DFT results

Task: estimate the r²SCAN result for Ga1 O4 Ru1 [No. 14].
Answer: electrons per atom (filled shells, O 2p) 4.8 and band centre from the valence band top (filled shells, O 2p) -3.45 eV

Q: What does r²SCAN+rVV10 give for an Os(0001)/Pd-terminated PdCoO2(0001) stack?
A: The work of separation is 5.21 J/m², the work of adhesion (at most twice the metal's surface energy) is 5.21 J/m², the contact angle is 65 degrees and the spacing is 2.26 Å.